Simulation summary

According to SevenNet-0 (machine-learned potential), LuNbS4 (C2/c) has a volume of the conventional unit cell of 512.1 Å³ and a number of atoms in the cell of 24.
At the r2SCAN meta-GGA level, LiCrVS3 (No. 70) shows a volume of the conventional unit cell of 1517 Å³, a number of formula units Z of 16 and a volume per atom of 15.80 Å³.
According to r2SCAN meta-GGA, LiSr2Nb3O10 (No. 119) has a volume of the conventional unit cell of 428.2 Å³ and a number of formula units Z of 2.
According to GGA-PBE, SrAl2HfO6 (No. 155) has a volume of the conventional unit cell (hexagonal axes) of 314.3 Å³ and a number of formula units Z of 3.
At the PET-OMat-S (machine-learned potential) level, NaH2OCl (Cmcm) shows a volume of the conventional unit cell (40 atoms) of 579.7 Å³.
According to r2SCAN+D4, Ca2LaAgF8 (No. 139) has a volume of the conventional unit cell (Z = 2) of 348.4 Å³.
According to r2SCAN+rVV10, UH2I2Cl2 (No. 12) has a volume of the conventional unit cell (Z = 2) of 423.5 Å³ and a volume per atom of 30.25 Å³.
At the r2SCAN+rVV10 level, Sr2AgSb (Fm-3m) shows a volume of the conventional unit cell (16 atoms) of 490.1 Å³.